Computed values

| compound | symmetry | method | result |
|---|---|---|---|
| RuWV₄ | P4/mmm, No. 123 | MACE-MPA-0 (machine-learned potential) | unit-cell volume 83.91 Å³; number of atoms in the cell 6; volume per atom 13.98 Å³ |
| RhK₂F₆ | P-3m1, No. 164 | MACE-MPA-0 (machine-learned potential) | unit-cell volume (Z = 1) 143.6 Å³ |
| Ba2NiO3F | P4/nmm | DFT-PBEsol | unit-cell volume 207.8 Å³; number of atoms in the cell 14 |
| EuThIr4 | F-43m | DFT (r2SCAN) | unit-cell volume 446.4 Å³; number of atoms in the cell 24; volume per atom 18.60 Å³ |
| Au₂BeSiTe₄ | I-4, No. 82 | DFT (r2SCAN) | unit-cell volume 439.4 Å³; number of formula units Z 2; volume per atom 27.46 Å³ |
| GeCl₂ | P2₁/c, No. 14 | optB86b-vdW | unit-cell volume (Z = 4) 325.7 Å³; volume per atom 27.14 Å³ |
| Nb₂WTa₂ | I4mm, No. 107 | r²SCAN+SOC | unit-cell volume (Z = 2) 175.2 Å³ |
| Mn₄Sb₃As | P-6m2, No. 187 | DFT (r2SCAN) | unit-cell volume 165.3 Å³; number of atoms in the cell 8; volume per atom 20.66 Å³ |